First-principles data

CeTeH (P63/mmc) by PBEsol+SOC (remark: another spin order may be lower) => net magnetic moment 0.95 μB per formula unit
rhombohedral Ba2LaRuO6 (R-3) by PBEsol+SOC (remark: not the ground state) => magnetic moment per formula unit 2.97 μB
cubic Be2CrCo (Fm-3m) by DFT (LDA) (remark: another spin order may be lower) => total magnetic moment 2.17 μB per formula unit
orthorhombic ScTa2C3 (Immm) by DFT-r2SCAN => total magnetic moment 0.00 μB/formula unit
orthorhombic CeTeS (Pnma) by r²SCAN+rVV10 => net moment 0.00 μB/formula unit
CrMoSi4C6 (P3m1) by TM (remark: another spin order may be lower) => total spin moment per formula unit 1.99 μB
cubic V3Si by r²SCAN+rVV10 => net magnetic moment 0.74 μB per formula unit
Y2CrMnO6 (P21/c) by DFT-r2SCAN (remark: not the ground state) => net magnetic moment 7.0 μB per formula unit
cubic PtCuNi (F-43m) by r²SCAN+rVV10 (remark: another spin order may be lower) => net moment 0.97 μB/formula unit
cubic RbKTc2Cl6 (Fm-3m) by DFT-r2SCAN => net magnetic moment 10.0 μB per formula unit
kieserite-type H2NiSeO5 by RPBE+U (remark: other calculations of this phase find no net moment) => magnetic moment per formula unit 2.00 μB
monoclinic K2VW3O12 (C2/m) by r²SCAN+U => net moment per formula unit 0.00 μB
cubic MgNi (Pm-3m) by DFT-r2SCAN => magnetic moment 0.19 μB/formula unit
5H-BaCrO3 by DFT-PBEsol (remark: not the ground state) => magnetic moment 1.99 μB per formula unit
trigonal CoPt (P-3m1) by LAK (remark: other calculations of this phase find no net moment) => total magnetic moment 2.33 μB/formula unit
monoclinic Mo4Rh8Co3Ni (Cm) by vdW-DF-cx (remark: another spin order may be lower) => magnetic moment 2.03 μB/formula unit
monoclinic Fe5Si (C2/m) by DFT-PBEsol => total magnetic moment 9.39 μB per formula unit
monoclinic CaYFe4O7 (C2) by DFT-r2SCAN => net moment per formula unit 0.00 μB
2H-BaMnO3 (P63/mmc) by DFT-r2SCAN (remark: not the ground state) => magnetic moment per formula unit 3.0 μB
Bi2HgO6 (P42/mnm) by DFT-r2SCAN => magnetic moment 0.00 μB/formula unit
CuAu-type NaBi by DFT-r2SCAN => total magnetic moment 0.00 μB per formula unit
cubic Na2Sr6Ni (Fm-3m) by DFT-r2SCAN => net moment per formula unit 0.00 μB
cubic WMnCo2 (Fm-3m) by DFT-r2SCAN => total magnetic moment 6.69 μB per formula unit
monoclinic V2WTiO8 (Pm) by TPSS (remark: another spin order may be lower) => magnetic moment per formula unit 3.27 μB
tetragonal Bi2ZnO6 (P42/mnm) by DFT-r2SCAN => total spin moment per formula unit 0.00 μB
tetragonal CoPt2 (I4/mmm) by GAM => magnetic moment 2.81 μB per formula unit
orthorhombic HoCuS2 (Pnma) by DFT-PBEsol (remark: not the ground state) => magnetic moment per formula unit 3.99 μB
GeNi2O4 (I-42m) by DFT-PBE (remark: another spin order may be lower) => total magnetic moment 4.00 μB per formula unit
trigonal BaMn2N2 (P-3m1) by DFT-r2SCAN => net moment per formula unit 0.00 μB
tetragonal LaIrGeO (P4/nmm) by DFT-r2SCAN => magnetic moment 0.00 μB per formula unit
monoclinic TiMnTe4 (C2/m) by rev-vdW-DF2 => magnetic moment per formula unit 2.78 μB
triclinic TlCoMnCl6 (P1) by r²SCAN+U+rVV10 => net magnetic moment 1.00 μB/formula unit